Calculated properties

| formula | space group | functional | result |
|---|---|---|---|
| CrTi5MoN7 | R3m | GGA-PBEsol | cell volume (hexagonal axes, 42 atoms) 388.2 Å³; volume per atom 9.243 Å³ |
| LaZn11 | I4_1/amd | r²SCAN | cell volume (48 atoms) 755.5 Å³ |
| metacinnabar (mercury sulfide) | - | vdW-DF-cx+U | cell volume (Z = 4) 207.0 Å³ |
| tin dioxide | P6_222 | PET-MAD-S 1.6 (machine-learned potential) | cell volume (Z = 3) 202.7 Å³ |